First-principles data

Calculations on trigonal BaAlRuO6 (P312) with r²SCAN yield a minimum ruthenium–oxygen bond distance d_min of 1.88 Å, a minimum aluminum–oxygen bond distance d_min of 1.89 Å and a minimum barium–oxygen bond distance d_min of 2.71 Å.
With r²SCAN, we obtain for V3W2Mo3 (Immm) a minimum vanadium–molybdenum bond distance d_min of 2.63 Å and a minimum W–W interatomic distance of 2.68 Å.
With r²SCAN+U, we obtain for rutile VO2 (P42/mnm) a minimum vanadium–oxygen bond distance d_min of 1.88 Å.
With r²SCAN+rVV10, we obtain for monoclinic Tl2BaPuBr8 (P2/m) a minimum plutonium–bromine bond distance d_min of 2.74 Å, a minimum thallium–bromine bond distance d_min of 3.17 Å and a minimum barium–bromine bond distance d_min of 3.24 Å.
Calculations on orthorhombic La6Pt4Sn (Cmcm) with r²SCAN yield a minimum lanthanum–platinum bond distance d_min of 2.86 Å and a minimum lanthanum–tin bond distance d_min of 3.26 Å.
With r²SCAN+rVV10, we obtain for Ag2HgIBr3 (Cm) a minimum mercury–bromine bond distance d_min of 2.60 Å, a minimum silver–bromine bond distance d_min of 2.71 Å and a minimum mercury–iodine bond distance d_min of 2.73 Å.
Calculations on triclinic sodium dichromate(VI) (Na2Cr2O7) (P-1) with r²SCAN yield a minimum chromium–oxygen bond distance d_min of 1.60 Å and a minimum sodium–oxygen bond distance d_min of 2.32 Å.
With r²SCAN, we obtain for cubic LiY3S4 (Pm-3m) a minimum lithium–sulfur bond distance d_min of 2.74 Å and a minimum yttrium–sulfur bond distance d_min of 2.74 Å.
With r²SCAN, we obtain for Hf6AlSn (P4/mmm) a minimum hafnium–aluminum bond distance d_min of 3.05 Å, a minimum Hf–Hf interatomic distance of 3.05 Å and a minimum hafnium–tin bond distance d_min of 3.07 Å.
With r²SCAN, we obtain for orthorhombic NbVCo (Imma) a minimum V–V interatomic distance of 2.41 Å, a minimum vanadium–cobalt bond distance d_min of 2.44 Å and a minimum niobium–vanadium bond distance d_min of 2.82 Å.
With r²SCAN, we obtain for tetragonal CaLa2Au2 (P4/mbm) a minimum lanthanum–gold bond distance d_min of 3.17 Å and a minimum calcium–gold bond distance d_min of 3.30 Å.
With r²SCAN+U, we obtain for monoclinic Na2CdMoF8 (C2/m) a minimum molybdenum–fluorine bond distance d_min of 1.94 Å, a minimum cadmium–fluorine bond distance d_min of 2.06 Å and a minimum sodium–fluorine bond distance d_min of 2.22 Å.
With r²SCAN, we obtain for tetragonal Co2AlB2 (P4/mbm) a minimum B–B interatomic distance of 1.79 Å, a minimum cobalt–boron bond distance d_min of 2.15 Å and a minimum aluminum–boron bond distance d_min of 2.31 Å.
With r²SCAN+rVV10, we obtain for monoclinic manganese thiophosphate (MnPS3) (C2/m) a minimum phosphorus–sulfur bond distance d_min of 2.03 Å and a minimum manganese–sulfur bond distance d_min of 2.60 Å.
Calculations on orthorhombic SmIrGe2 (Immm) with r²SCAN yield a minimum iridium–germanium bond distance d_min of 2.46 Å, a minimum Ge–Ge interatomic distance of 2.49 Å, a minimum samarium–germanium bond distance d_min of 2.98 Å and a minimum samarium–iridium bond distance d_min of 3.20 Å.
With r²SCAN, we obtain for elpasolite Cs2NaScF6 a minimum scandium–fluorine bond distance d_min of 2.03 Å, a minimum sodium–fluorine bond distance d_min of 2.38 Å and a minimum cesium–fluorine bond distance d_min of 3.12 Å.
Calculations on Bi2Rh2O7 (Fd-3m) with r²SCAN yield a minimum rhodium–oxygen bond distance d_min of 2.00 Å and a minimum bismuth–oxygen bond distance d_min of 2.22 Å.
Calculations on monoclinic LiNiSi4O10 (P2/c) with r²SCAN+U yield a minimum silicon–oxygen bond distance d_min of 1.61 Å, a minimum nickel–oxygen bond distance d_min of 1.83 Å and a minimum lithium–oxygen bond distance d_min of 1.91 Å.
With r²SCAN, we obtain for Sr3Pd2Cu3 (Cmcm) a minimum Cu–Cu interatomic distance of 2.39 Å, a minimum palladium–copper bond distance d_min of 2.53 Å, a minimum strontium–copper bond distance d_min of 3.13 Å and a minimum strontium–palladium bond distance d_min of 3.16 Å.
Calculations on monoclinic KMnNpSe3 (P2_1/m) with r²SCAN+rVV10 yield a minimum manganese–selenium bond distance d_min of 2.46 Å, a minimum neptunium–selenium bond distance d_min of 2.89 Å and a minimum potassium–selenium bond distance d_min of 3.31 Å.
With r²SCAN, we obtain for triclinic Ag3Ga2Sn2 (P-1) a minimum silver–gallium bond distance d_min of 2.67 Å and a minimum gallium–tin bond distance d_min of 2.91 Å.
With r²SCAN, we obtain for orthorhombic Ca2PdIn3 (Pmm2) a minimum palladium–indium bond distance d_min of 2.72 Å, a minimum In–In interatomic distance of 2.86 Å, a minimum calcium–indium bond distance d_min of 3.19 Å and a minimum calcium–palladium bond distance d_min of 3.20 Å.
Calculations on U2Sn2S7 (Imm2) with r²SCAN yield a minimum tin–sulfur bond distance d_min of 2.60 Å and a minimum uranium–sulfur bond distance d_min of 2.67 Å.
Calculations on Mn2Ta9S6 (P-62m) with r²SCAN yield a minimum tantalum–sulfur bond distance d_min of 2.43 Å and a minimum manganese–tantalum bond distance d_min of 2.49 Å.
Calculations on TlBrF2 (C2/m) with r²SCAN+rVV10 yield a minimum thallium–fluorine bond distance d_min of 2.20 Å and a minimum thallium–bromine bond distance d_min of 2.68 Å.
Calculations on trigonal BaCu2GeSe4 (P3_121) with r²SCAN+rVV10 yield a minimum germanium–selenium bond distance d_min of 2.38 Å, a minimum copper–selenium bond distance d_min of 2.42 Å and a minimum barium–selenium bond distance d_min of 3.30 Å.
With r²SCAN, we obtain for Sc5MnCu4 (P4/mmm) a minimum scandium–copper bond distance d_min of 2.79 Å and a minimum scandium–manganese bond distance d_min of 2.94 Å.
Calculations on rhombohedral NaAgSn2Br6 (R3) with r²SCAN+rVV10 yield a minimum silver–bromine bond distance d_min of 2.78 Å, a minimum tin–bromine bond distance d_min of 2.83 Å and a minimum sodium–bromine bond distance d_min of 2.86 Å.
Calculations on LaPd3Si2 (C2/m) with r²SCAN yield a minimum palladium–silicon bond distance d_min of 2.38 Å and a minimum lanthanum–silicon bond distance d_min of 3.13 Å.
Calculations on tetragonal Ba2RuZnN (P4/mmm) with r²SCAN+rVV10 yield a minimum ruthenium–nitrogen bond distance d_min of 1.90 Å, a minimum barium–nitrogen bond distance d_min of 2.86 Å and a minimum barium–zinc bond distance d_min of 3.43 Å.
Calculations on orthorhombic uranium boron carbide (UBC) (Cmcm) with r²SCAN yield a minimum boron–carbon bond distance d_min of 1.57 Å and a minimum uranium–carbon bond distance d_min of 2.35 Å.
With r²SCAN+rVV10, we obtain for cubic Ba2ScHfSe6 (Fm-3m) a minimum hafnium–selenium bond distance d_min of 2.60 Å, a minimum scandium–selenium bond distance d_min of 2.60 Å and a minimum barium–selenium bond distance d_min of 3.68 Å.